Calculated properties

[r²SCAN] Sn₇Co₅ (I4mm, no. 107): maximum local magnetic moment = 0.86 μB, saturation magnetisation μ_0M_s = 0.00 T, absolute value of the spin polarization at EF = 0.00 %, ferromagnetic stabilization energy relative to the lowest competing magnetic order = -19 meV per magnetic atom
[DFT-LDA] PbGa₂PdCa (I4mm, no. 107): N(E) within ~0.2 eV of EF = 0.343 states/eV per atom